Simulation summary

Sc2HfVO6 (R3) was studied in r²SCAN+U, where its maximum spin moment within an atomic sphere equals 2.21 μ_B.
Measurements on CrSrO3 (tetragonal perovskite, P4/mmm) find an ordered moment of 0.8 μB (for Cr, minority tetragonal phase). CrSrO$_3$ (P2$_1$/m, monoclinic) was studied in r²SCAN+U, where its maximum spin moment within an atomic sphere equals 1.68 μ_B and its energy of the most stable non-altermagnetic spin configuration with respect to the most stable altermagnetic one equals -28 meV per magnetic atom.
NpPaLiO$_6$ (P-31c, trigonal) was studied in r2SCAN, where its maximum spin moment within an atomic sphere equals 1.02 μ_B.
ReTiCa$_2$O$_6$ (P2$_1$/m, monoclinic) was studied in r²SCAN+U, where its maximum spin moment within an atomic sphere equals 1.18 μ_B and its energy of the most stable non-altermagnetic spin configuration with respect to the most stable altermagnetic one equals -37 meV per magnetic atom.
Within r2SCAN, MnFeAl2 (Cmmm) is found to have a maximum spin moment within an atomic sphere of 3.16 μ_B.
Within r2SCAN, In$_6$MgSc$_5$ (Immm, orthorhombic) is found to have a maximum spin moment within an atomic sphere of 0.42 μ_B.
Sc2FeCo2 (Immm) was studied in r2SCAN, where its maximum spin moment within an atomic sphere equals 2.72 μ_B.
Within r2SCAN, InRuCoNb (F-43m, cubic) is found to have a maximum spin moment within an atomic sphere of 1.57 μ_B.
Within r2SCAN, AgSn(SO4)2 (R-3) is found to have a maximum spin moment within an atomic sphere of 0.22 μ_B.
Within r²SCAN+U, Mn$_2$SrO$_4$ (Pmmn, orthorhombic) is found to have a maximum spin moment within an atomic sphere of 3.30 μ_B, a mean spin-splitting energy over the uppermost 1 eV of the occupied bands of 0.018 eV, an average spin splitting within 1 eV above the conduction band minimum of 0.006 eV and an energy of the most stable non-altermagnetic spin configuration with respect to the most stable altermagnetic one of 0.2 meV per magnetic atom.
Mn$_{12}$Ge$_4$N$_3$ (P4/m, tetragonal) was studied in r2SCAN, where its maximum spin moment within an atomic sphere equals 3.48 μ_B, its mean spin-splitting energy over the uppermost 1 eV of the occupied bands equals 0.086 eV, its average spin splitting within 1 eV above the conduction band minimum equals 0.069 eV, its largest transport spin polarization equals 23 % and its energy of the most stable non-altermagnetic spin configuration with respect to the most stable altermagnetic one equals 1.1 meV per magnetic atom.
Within r2SCAN, Rh$_3$U$_2$Si$_5$ (Ibam, orthorhombic) is found to have a maximum spin moment within an atomic sphere of 2.27 μ_B and an energy of the most stable non-altermagnetic spin configuration with respect to the most stable altermagnetic one of -19 meV per magnetic atom.